DFT results

## MgZr$_{2}$Rh (P4mm, No. 99), under an applied pressure of 6 GPa
HSE06 results
softest optical mode frequency at q = 0 (negative if unstable): 137.6 cm^-1

## Sc$_{7}$Co$_{2}$S$_{2}$ (Imm2, No. 44)
PBEsol results
softest optical mode frequency at q = 0 (negative if unstable): 87.84 cm^-1

## NbNiPt (C2/c, No. 15), (001) in-plane biaxial strain of +3%
PBEsol results
softest optical mode frequency at q = 0 (negative if unstable): 84.19 cm^-1

## ordered Ga$_{0.6}$In$_{0.4}$Bi (I$\bar{4}$m2, No. 119)
PBEsol results
softest optical mode frequency at q = 0 (negative if unstable): 23.25 cm^-1

## TaCu$_{2}$In (Fm$\bar{3}$m, No. 225), +3% equibiaxial strain in (110), other strain components zero
HSE06 results
softest optical mode frequency at q = 0 (negative if unstable): 116.4 cm^-1

## Cs$_{2}$SnCd$_{2}$Te$_{4}$ (C2/m, No. 12)
PBEsol results
softest optical mode frequency at q = 0 (negative if unstable): 35.34 cm^-1
⟨ε$_{∞}$⟩: 8.287
orientationally averaged refractive index in the long-wavelength limit: 2.879

## Cs$_{3}$Bi$_{3}$Te$_{2}$SSe$_{3}$ (Cm, No. 8)
HISS results
softest optical mode frequency at q = 0 (negative if unstable): 21.74 cm^-1

## ordered LiBaP$_{0.5}$As$_{0.5}$ (P$\bar{6}$m2, No. 187)
PBEsol results
softest optical mode frequency at q = 0 (negative if unstable): 62.78 cm^-1

## BaNi$_{3}$ (R$\bar{3}$m, No. 166), -2% axial strain in the [0001] direction
PBEsol results
softest optical mode frequency at q = 0 (negative if unstable): 49.56 cm^-1

## CoC$_{2}$N$_{2}$S$_{2}$ (C2/m, No. 12), under an applied pressure of 1.5 GPa
rVV10 results
remark: doubtful
softest optical mode frequency at q = 0 (negative if unstable): 80.38 cm^-1

## Sr$_{2}$CrNbO$_{6}$ (C2/m, No. 12)
HSE06 results
remark: not the ground state
softest optical mode frequency at q = 0 (negative if unstable): 27.43 cm^-1

## YLu$_{3}$Sb$_{2}$Se$_{2}$ (Cm, No. 8)
r²SCAN results
softest optical mode frequency at q = 0 (negative if unstable): 64.78 cm^-1

## LaAuOS (Cmme, No. 67)
MACE-MPA-0+D3(BJ) (machine-learned potential) results
softest optical mode frequency at q = 0 (negative if unstable): 43.14 cm^-1

## ordered Zr$_{0.5}$Ti$_{0.5}$CoCuIn (P$\bar{4}$m2, No. 115), (110) in-plane biaxial strain of +0.8%
PET-MAD-S 1.6 (machine-learned potential) results
softest optical mode frequency at q = 0 (negative if unstable): 51.13 cm^-1

## AuGaTe$_{2}$ (I$\bar{4}$2d, No. 122), +3.6% axial strain in the [110] direction
MACE-MPA-0 (machine-learned potential) results
softest optical mode frequency at q = 0 (negative if unstable): 22.61 cm^-1

## KCaBN$_{2}$ (I$\bar{4}$m2, No. 119)
N12 results
softest optical mode frequency at q = 0 (negative if unstable): 68.07 cm^-1
⟨ε$_{∞}$⟩: 2.967
orientationally averaged refractive index in the long-wavelength limit: 1.723

## Ta$_{3}$Tl (P4/mmm, No. 123), under an applied pressure of 1.5 GPa
HISS results
softest optical mode frequency at q = 0 (negative if unstable): 116.0 cm^-1

## Mg$_{3}$Ca (Pm$\bar{3}$m, No. 221), fixed Mg$_{3}$Y cell
WC results
softest optical mode frequency at q = 0 (negative if unstable): 163.5 cm^-1

## Zn2CdHgS3Se (Pm), -1.2% biaxial strain in the (001) plane
PBEsol results
softest optical mode frequency at q = 0 (negative if unstable): 23.71 cm^-1

## CsSbCl$_{6}$ (R$\bar{3}$, No. 148), (0001) in-plane biaxial strain of +1.2%
PBEsol results
softest optical mode frequency at q = 0 (negative if unstable): 30.16 cm^-1
⟨ε$_{∞}$⟩: 3.075
orientationally averaged refractive index in the long-wavelength limit: 1.753

## ZrAuIn (P63/mmc)
PET-OMAD-S (machine-learned potential) results
softest optical mode frequency at q = 0 (negative if unstable): 47.63 cm^-1

## Sn$_{3}$ZrS$_{4}$Se$_{4}$ (P2/m, No. 10)
PET-MAD-S 1.6+D3(BJ) (machine-learned potential) results
softest optical mode frequency at q = 0 (negative if unstable): 31.46 cm^-1

## Cd2In3GaO8 (R-3m)
PET-OMAD-S (machine-learned potential) results
softest optical mode frequency at q = 0 (negative if unstable): 84.71 cm^-1
directionally averaged lattice thermal conductivity κ$_{L}$ at 300 K: 11.05 W/m·K
lattice thermal conductivity perpendicular to the c axis at 300 K: 10.85 W/m·K
c-axis lattice thermal conductivity at 300 K: 11.45 W/m·K
mean phonon thermal conductivity κ$_{ph}$ at 300 K, excluding phonon-isotope scattering: 11.16 W/m·K

## Fe$_{3}$Ag$_{3}$O$_{4}$ (R$\bar{3}$m, No. 166), fixed Ag$_{3}$Au$_{3}$O$_{4}$ cell
r²SCAN results
softest optical mode frequency at q = 0 (negative if unstable): 41.82 cm^-1